When the Y-Ru-Zn compound Y6Ru5Zn [Cmmm] is calculated with r2SCAN, the field gradient Vzz (Zn) is 0.76 ×10²¹ V/m², the field gradient's asymmetry (Zn) is 0.27, the quadrupole coupling size (Zn) is 2.26 MHz and the highest NQR line (Zn) is 0.667 MHz.
When the Sr-Mg-In compound Sr3Mg2In7 [R-3m] is calculated with r2SCAN, the field gradient Vzz (Mg) is -0.70 ×10²¹ V/m², the field gradient's asymmetry (Mg) is 0.00, the quadrupole coupling size (Mg) is 3.36 MHz and the highest NQR line (Mg) is 1.01 MHz.
We ran r2SCAN on the lithium actinium rhodium oxide LiAc2RhO6 [C2/m] and found that its field gradient Vzz (Li) is -0.02 ×10²¹ V/m², its field gradient Vzz (Rh) is 3.12 ×10²¹ V/m², its field gradient's asymmetry (Rh) is 0.95, its field gradient Vzz (Ac) is 9.47 ×10²¹ V/m² and its field gradient's asymmetry (Ac) is 0.67.
When NiP3O9 [P-1] is calculated with r²SCAN+U, the field gradient Vzz (Ni) is 1.21 ×10²¹ V/m², the field gradient's asymmetry (Ni) is 0.25, the quadrupole coupling size (Ni) is 4.74 MHz and the highest NQR line (Ni) is 2.40 MHz.
When the hafnium copper boride Hf2CuB2 [Cmmm] is calculated with r2SCAN, the field gradient Vzz (Hf) is -5.21 ×10²¹ V/m², the field gradient's asymmetry (Hf) is 0.10, the quadrupole coupling size (Hf) is 424 MHz, the highest NQR line (Hf) is 90.9 MHz, the field gradient Vzz (Cu) is -3.55 ×10²¹ V/m² and the field gradient's asymmetry (Cu) is 0.19.
We ran r2SCAN on the Y-Sc-Pd compound Y2ScPd [P4/mmm] and found that its field gradient Vzz (Y) is 1.83 ×10²¹ V/m², its field gradient's asymmetry (Y) is 0.00, its field gradient Vzz (Sc) is 0.85 ×10²¹ V/m², its field gradient's asymmetry (Sc) is 0.00, its quadrupole coupling size (Sc) is 4.52 MHz and its highest NQR line (Sc) is 0.968 MHz.
We ran r²SCAN+rVV10 on FrAgThTe3 [Cmcm] and found that its field gradient Vzz (Fr) is 9.43 ×10²¹ V/m², its field gradient's asymmetry (Fr) is 0.32, its field gradient Vzz (Ag) is -1.32 ×10²¹ V/m², its field gradient's asymmetry (Ag) is 0.52, its field gradient Vzz (Th) is 8.19 ×10²¹ V/m² and its field gradient's asymmetry (Th) is 0.17.
When Ba2ThPoO6 [R-3] is calculated with r2SCAN, the field gradient Vzz (Ba) is 9.89 ×10²¹ V/m², the field gradient's asymmetry (Ba) is 0.00, the quadrupole coupling size (Ba) is 56.4 MHz, the highest NQR line (Ba) is 28.2 MHz, the field gradient Vzz (Th) is 17.3 ×10²¹ V/m² and the field gradient's asymmetry (Th) is 0.00.